Simulation summary

| Crystal | Space group | Functional | Remark | Result |
|---|---|---|---|---|
| NaBiNiTeO6 | #7 | HSE06 hybrid DFT | - | magnetic moment 0.00 μB/formula unit |
| Sc3AlN2 | #194 | DFT (PBEsol) | - | total spin moment 0.00 μB per formula unit |
| Co2AgP2O8 | #14 | r2SCAN meta-GGA | - | net magnetic moment 0.00 μB per formula unit |
| PtAu | #156 | r2SCAN meta-GGA | - | magnetic moment 0.00 μB per formula unit |
| Re2FeB | #194 | r2SCAN meta-GGA | - | total spin moment 0.00 μB/formula unit |
| Cu2VN2Br | #187 | DFT (PBE) | another spin order may be lower | net magnetic moment 0.77 μB per formula unit |
| scheelite-type RbReO4 | - | r2SCAN+rVV10 | - | magnetic moment 0.00 μB per formula unit |
| CaTiGeO5 | #15 | r2SCAN meta-GGA | - | total magnetic moment per formula unit 0.00 Bohr magnetons |
| PtNi | #59 | r2SCAN meta-GGA | - | total magnetic moment per formula unit 1.22 μB |
| VWB3 | #63 | DFT (PBE) | - | net magnetic moment 0.00 μB/formula unit |
| Ag8Hf3Zr(PO4)8 | #2 | r2SCANh | - | total magnetic moment 0.00 μB/formula unit |
| HgZnSn2P4 | #82 | HSE06 hybrid DFT | - | total spin moment per formula unit 0.00 μB |
| LiSmS2 | #123 | HSE06 hybrid DFT | another spin order may be lower | net moment per formula unit 5.0 μB |
| Rb3Ca2SbO6 | C2/m | r2SCAN meta-GGA | - | magnetic moment 0.00 μB/formula unit |
| InGeSbTe4 | Pnma | r2SCAN meta-GGA | - | total spin moment 0.00 μB per formula unit |
| CrNi7C | #216 | DFT (PBE) | - | magnetic moment per formula unit 4.47 μB |
| Pt5Sn | #65 | DFT (PBE) | - | magnetic moment per formula unit 0.00 μB |
| Ni3CuO | #221 | r2SCAN meta-GGA | - | magnetic moment per formula unit 0.00 μB |
| HfNb6Mo5 | #123 | DFT (PBEsol) | - | net magnetic moment 0.00 μB per formula unit |
| 3R-MoTe2 | R3m | optB86b-vdW | - | net magnetic moment 0.00 μB/formula unit |
| Sr4Ca5MgTe10 | #166 | r2SCAN meta-GGA | - | net moment per formula unit 0.00 μB |
| SrYTiB2O7 | #146 | revTPSS | another spin order may be lower | total magnetic moment 1.00 μB per formula unit |
| NiCr2PtO6 | #65 | PBE+U | another spin order may be lower | net magnetic moment 6.26 μB/formula unit |
| VSn3S7Se | #156 | DFT (PBEsol) | another spin order may be lower | total spin moment per formula unit 1.04 μB |